DFT results

lithium chromium oxide (LiCrO3) (space group Pnma); r2SCAN+U; total spin moment per formula unit 1.0 μB